Crystal  Space group  Functional  Result
Cs2NaPrI6  Fm-3m  r2SCAN+rVV10  conventional cell volume (40 atoms) 1867 Å³
Pb9Mn3O16  P-4n2  r2SCAN+U  unit cell volume (56 atoms) 908.9 Å³
Nb4Ru  Fmmm  vdW-DF2  unit-cell volume (20 atoms) 367.4 Å³
Sn5Ge4C3  Cm  PET-OMat-S (machine-learned potential)  unit-cell volume 513.2 Å³; number of atoms in the cell 24
spinel Fe2GeO4  -  r2SCAN+U  unit cell volume (Z = 8) 600.3 Å³
Ta3HfC4  Pmmm  SOGGA  volume of the conventional unit cell 89.27 Å³; number of formula units Z 1
TaSiC2  R3m  DFT-LDA  conventional cell volume (hexagonal axes) 147.3 Å³; number of atoms in the cell 12; volume per atom 12.28 Å³
FePdCu  Imm2  DFT (PBE)  conventional cell volume (6 atoms) 79.38 Å³
tetragonal double perovskite Sr2ZnWO6  -  PET-MAD-S 1.6 (machine-learned potential)  conventional cell volume (Z = 2) 249.7 Å³
MgBeGe2As4  I-4  r2SCAN+rVV10+SOC  volume of the conventional unit cell 351.5 Å³; number of formula units Z 2
BaPt2Cu2  I4/mmm  HSE12  unit-cell volume 201.2 Å³; number of formula units Z 2
Pb2HfTiO6  R3m  DFT (PBE)  conventional cell volume (hexagonal axes, 30 atoms) 412.0 Å³; volume per atom 13.73 Å³